When tetragonal InGaSb2(112) [zincblende (110)] covered by chalcopyrite copper indium telluride (110), lattice match 2 is calculated with r2SCAN+rVV10 (remark: not checked against measurements), the valence band discontinuity ΔEv (positive if higher in CuInTe2) is -0.16 eV and the conduction band discontinuity ΔEc (positive if higher in CuInTe2) is 0.28 eV. When rhombohedral lithium niobate (11-20) covered by tetragonal magnesium fluoride (100) is calculated with r2SCAN+rVV10 with HSE06 band edges, the valence band discontinuity ΔEv (positive if higher in MgF2) is -2.00 eV and the conduction band discontinuity ΔEc (positive if higher in MgF2) is 2.59 eV. When tetragonal Ga2AsP(100) [zincblende (110)] covered by cubic aluminum phosphide (110), lattice match 3 is calculated with r2SCAN+rVV10 (remark: this method missed its lab check), the valence band discontinuity ΔEv (positive if higher in AlP) is -0.89 eV and the conduction band discontinuity ΔEc (positive if higher in AlP) is -0.40 eV. We ran r2SCAN+rVV10 with HSE06 band edges on monoclinic boron carbide (010) covered by rhombohedral RbLaS2(10-14) and found that its valence band discontinuity ΔEv (positive if higher in RbLaS2) is -0.676 eV and its conduction band discontinuity ΔEc (positive if higher in RbLaS2) is -1.03 eV. We ran r2SCAN+rVV10 with HSE06 band edges on rhombohedral molybdenum disulfide (0001) covered by wurtzite-stannite Cu2HgSiSe4(110) and found that its valence band discontinuity ΔEv (positive if higher in Cu2HgSiSe4) is 0.18 eV and its conduction band discontinuity ΔEc (positive if higher in Cu2HgSiSe4) is -0.19 eV. We ran HSE on cubic aluminum phosphide (100) covered by cubic zinc sulfide (100), lattice match 2 and found that its valence band discontinuity ΔEv (positive if higher in ZnS) is -0.26 eV. In the lab, the interface of SiC with AlN shows a conduction band offset of 1.7 eV (AlN's edge is the higher, SiC is the 4H polytype). In the lab, the interface of SiC with AlN (wurtzite) shows a valence band offset of 1.7 eV (in size, film, AlN grown on 6H-SiC, strained, extrapolated to zero thickness). We ran r2SCAN+rVV10 with dielectric-dependent hybrid r2SCAN band edges on hexagonal aluminum nitride (0001)A covered by silicon carbide (111)B (F-43m) (remark: this method missed its lab check) and found that its valence band discontinuity ΔEv (positive if higher in SiC) is 1.48 eV and its conduction band discontinuity ΔEc (positive if higher in SiC) is -2.62 eV. When cubic SiC2N4(110) covered by tetragonal Si3Ge(112) [diamond structure (110)] is calculated with r2SCAN+rVV10 with HSE06 band edges, the valence band discontinuity ΔEv (positive if higher in Si3Ge) is 2.11 eV and the conduction band discontinuity ΔEc (positive if higher in Si3Ge) is -2.63 eV. We ran r2SCAN+rVV10 with HSE06 band edges on orthorhombic Gd3NbO7(111) covered by tetragonal zinc cyanamide (110) (remark: 4f levels left out) and found that its valence band discontinuity ΔEv (positive if higher in ZnCN2) is 0.522 eV and its conduction band discontinuity ΔEc (positive if higher in ZnCN2) is 1.18 eV. We ran r2SCAN+rVV10 with HSE06 band edges on P4/nmm BiOF(001) on R-3 BaSnF6(10-10) and found that its valence band discontinuity ΔEv (positive if higher in BiOF) is 3.37 eV. We ran HSE on P-4m2 Ga2AsP(100) [zincblende (110)] on I-42d CuAlSe2(110) (remark: not checked against measurements) and found that its valence band discontinuity ΔEv (positive if higher in Ga2AsP) is 0.38 eV and its conduction band discontinuity ΔEc (positive if higher in Ga2AsP) is -0.16 eV. We ran r2SCAN+rVV10 with HSE06 band edges on 1:2 ordered perovskite barium magnesium niobate (01-11) covered by orthorhombic perovskite barium titanate (100) and found that its valence band discontinuity ΔEv (positive if higher in BaTiO3) is 0.346 eV and its conduction band discontinuity ΔEc (positive if higher in BaTiO3) is -0.397 eV. We ran r2SCAN+rVV10 with HSE06 band edges on cubic lithium chloride (100) covered by tetragonal barium triselenide (001) and found that its valence band discontinuity ΔEv (positive if higher in BaSe3) is 1.47 eV and its conduction band discontinuity ΔEc (positive if higher in BaSe3) is -4.57 eV. We ran r2SCAN+rVV10 with HSE06 band edges on cubic cadmium sulfide (110) covered by cubic sodium selenide (111) and found that its valence band discontinuity ΔEv (positive if higher in Na2Se) is 0.275 eV and its conduction band discontinuity ΔEc (positive if higher in Na2Se) is 1.11 eV. When chalcopyrite silver aluminum telluride (110) covered by tetragonal silver indium selenide (110) is calculated with r2SCAN+rVV10 (remark: not checked against measurements), the valence band discontinuity ΔEv (positive if higher in AgInSe2) is -0.28 eV and the conduction band discontinuity ΔEc (positive if higher in AgInSe2) is -1.52 eV. When Fm-3m CdF2(111) on Pnma YF3(101) is calculated with r2SCAN+rVV10 with HSE06 band edges, the valence band discontinuity ΔEv (positive if higher in CdF2) is 1.20 eV and the conduction band discontinuity ΔEc (positive if higher in CdF2) is -3.89 eV. We ran r2SCAN+rVV10 on cubic copper(I) iodide (100) covered by tetragonal AlInAs2(001) [zincblende (100)], lattice match 2 (remark: not checked against measurements) and found that its valence band discontinuity ΔEv (positive if higher in AlInAs2) is -0.07 eV and its conduction band discontinuity ΔEc (positive if higher in AlInAs2) is -0.47 eV. When tetragonal lanthanum oxybromide (001) covered by zircon-type zirconium silicate (110) is calculated with r2SCAN+rVV10 with HSE06 band edges, the valence band discontinuity ΔEv (positive if higher in ZrSiO4) is -1.65 eV and the conduction band discontinuity ΔEc (positive if higher in ZrSiO4) is -0.183 eV. We ran r2SCAN+rVV10 with HSE06 band edges on Cmcm La3TaO7(100) on Cmc21 Bi2GeO5(100) and found that its valence band discontinuity ΔEv (positive if higher in La3TaO7) is 1.01 eV and its conduction band discontinuity ΔEc (positive if higher in La3TaO7) is 2.40 eV. We ran r2SCAN+rVV10 with HSE06 band edges on P63mc AlN(11-20) on Fm-3m Cs2ZrCl6(100) and found that its valence band discontinuity ΔEv (positive if higher in AlN) is 1.32 eV and its conduction band discontinuity ΔEc (positive if higher in AlN) is 2.04 eV. We ran r2SCAN+rVV10 with HSE06 band edges on P2/c ZnWO4(010) on Cmc21 Si2N2O(010) and found that its valence band discontinuity ΔEv (positive if higher in ZnWO4) is -1.96 eV and its conduction band discontinuity ΔEc (positive if higher in ZnWO4) is -4.26 eV. We ran r2SCAN+rVV10 with HSE06 band edges on trigonal SrMg2N2(0001) covered by tetragonal AlInP2(100) [zincblende (110)] and found that its valence band discontinuity ΔEv (positive if higher in AlInP2) is -0.221 eV and its conduction band discontinuity ΔEc (positive if higher in AlInP2) is -0.979 eV. We ran r2SCAN+rVV10 with HSE06 band edges on tetragonal Na2HgO2(110) covered by cubic antiperovskite Ca3PN(110) and found that its valence band discontinuity ΔEv (positive if higher in Ca3PN) is 2.78 eV and its conduction band discontinuity ΔEc (positive if higher in Ca3PN) is 1.60 eV. We ran HSE on tetragonal InGaP2(100) [zincblende (110)] covered by cubic SiGe(110), lattice match 3 (remark: this method missed its lab check) and found that its valence band discontinuity ΔEv (positive if higher in SiGe) is 0.60 eV and its conduction band discontinuity ΔEc (positive if higher in SiGe) is -0.17 eV. We ran r2SCAN+rVV10 with HSE06 band edges on tetragonal barium trisulfide (100) covered by orthorhombic Sr2Sn(101) and found that its valence band discontinuity ΔEv (positive if higher in Sr2Sn) is 2.14 eV and its conduction band discontinuity ΔEc (positive if higher in Sr2Sn) is 0.22 eV. When F-43m SiGe(110) on P-4m2 Ga2AsP(100) [zincblende (110)], fit 3 is calculated with r2SCAN+rVV10 with dielectric-dependent hybrid r2SCAN band edges (remark: this method missed its lab check), the valence band discontinuity ΔEv (positive if higher in SiGe) is 0.52 eV and the conduction band discontinuity ΔEc (positive if higher in SiGe) is -0.31 eV. We ran r2SCAN+rVV10 with HSE06 band edges on monoclinic lanthanum tantalate (001) covered by orthorhombic perovskite gadolinium orthogallate (001) (remark: 4f levels left out) and found that its valence band discontinuity ΔEv (positive if higher in GdGaO3) is -0.702 eV and its conduction band discontinuity ΔEc (positive if higher in GdGaO3) is 0.123 eV. When P63/mmc BN(0001) on P4/nmm BaHCl(001) is calculated with r2SCAN+rVV10 with HSE06 band edges, the valence band discontinuity ΔEv (positive if higher in BN) is -0.79 eV and the conduction band discontinuity ΔEc (positive if higher in BN) is 0.30 eV. When cubic indium phosphide (110) covered by orthorhombic zinc orthostannate (010) [spinel (110)] is calculated with r2SCAN+rVV10 with HSE06 band edges, the valence band discontinuity ΔEv (positive if higher in Zn2SnO4) is -1.48 eV and the conduction band discontinuity ΔEc (positive if higher in Zn2SnO4) is -0.0509 eV. We ran r2SCAN+rVV10 with HSE06 band edges on orthorhombic Gd3NbO7(010) covered by zinc-blende boron nitride (110) (remark: 4f levels left out) and found that its valence band discontinuity ΔEv (positive if higher in BN) is -0.50 eV and its conduction band discontinuity ΔEc (positive if higher in BN) is 1.03 eV. We ran r2SCAN+rVV10 with HSE06 band edges on tetragonal tungsten trioxide (001) covered by normal spinel magnesium indium sulfide (100) and found that its valence band discontinuity ΔEv (positive if higher in MgIn2S4) is 1.27 eV and its conduction band discontinuity ΔEc (positive if higher in MgIn2S4) is 2.33 eV. When cubic copper(I) chloride (110) covered by hexagonal lanthanum fluoride selenide (10-10) is calculated with r2SCAN+rVV10 with HSE06 band edges, the valence band discontinuity ΔEv (positive if higher in LaSeF) is 0.0938 eV and the conduction band discontinuity ΔEc (positive if higher in LaSeF) is 0.178 eV.